Computed values

| crystal | symmetry | case | theory | remark | result |
|---|---|---|---|---|---|
| Hf2TiN2 | R-3m | +1.12% shear deformation between [0001] and [1-100] | r²SCAN | - | lowest optical phonon at the zone centre (negative if imaginary) 83.92 cm⁻¹ |
| Mo3S3SeTe2 | Cm | neutral tellurium on the sulfur site (Te_S) (site 2 of 2), 36 atoms per supercell, pure elements as reference | PET-MAD-S 1.6+D3(BJ) (machine-learned potential) | - | formation energy 1.45 eV |
| Rb2AcReN4 | Pmn2_1 | - | r²SCAN | - | formation energy -0.70 eV per atom |
| Fm-3m ScAs(100) on Fm-3m ScSb(100) | - | - | r²SCAN+rVV10 | - | work of separation 0.63 J/m²; shortest distance across 2.75 Å; contact potential 0.02 eV |
| (111)-oriented BaV2S5 surface | Pmmn | - | r²SCAN+rVV10 | - | surface energy 0.53 J/m² |
| Ba6Ni5S15 | R32 | - | r²SCAN | - | volume 22.9 Å³ per atom |
| beta-yttrium pyrosilicate | C2/m | phosphorus substitutional on silicon (P_Si) | HSE06 | - | transition level above valence band (+1/-1) 5.39 eV; transition level below conduction band (+1/-1) 1.21 eV |
| interface between Pd3Ti and amorphous Al2O3 | - | - | r²SCAN | a learned potential made the glass | work function of the parted electrode 4.28 eV; unrelaxed work of separation 1.60 J/m² |
| Ca3Zn2Bi4 | C2/m | - | r²SCAN+rVV10 | - | mean interband ε2 from 800 to 2500 nm 6.6 |
| CoIn2TeO8 | Cmmm | at a temperature of 600 K | r²SCAN+U | - | cubic forces at classical thermal displacements percent of harmonic 22; four phonon percent of heat carrying phonons scattering 11; tunnelling percent of conductivity 15 |
| Ti3Ge2Si4 | C222 | - | OFR2 | doubtful: it includes the strain energy of another functional's geometry | formation energy -0.45 eV per atom |
| CsCeTeS | P-6m2 | - | r²SCAN+rVV10 | - | field gradient Vzz (Te) 2.23 ×10²¹ V/m²; field gradient's asymmetry (Te) 0.02; field gradient Vzz (S) -0.21 ×10²¹ V/m²; field gradient's asymmetry (S) 0.04; quadrupole coupling size (S) 0.351 MHz; highest NQR line (S) 0.176 MHz |
| MgO2 | Pa-3 | electrons | HSE06+SOC | - | highest power factor over relaxation time (300 K) 56 ×10¹⁰ W/(m K² s); highest power factor over relaxation time (600 K) 76 ×10¹⁰ W/(m K² s); highest power factor over relaxation time (900 K) 84 ×10¹⁰ W/(m K² s) |
| single-layer GeSe/Mo (110) | - | - | r²SCAN+rVV10 with HSE06 band edges | the sheet didn't stay whole; this method failed a lab check: a barrier's change between two contacts, against spectra | electron barrier 1.14 eV; hole barrier 0.730 eV |
| Bi4Sb2Se4Te5 | Cm | isolated sheet, 2L | rVV10 | - | cleavage energy 0.41 J/m² |
| MnSi2 (manganese disilicide) | Fm-3m | - | MACE-MPA-0 (machine-learned potential) | - | lowest optical phonon at the zone centre (negative if imaginary) 164.5 cm⁻¹ |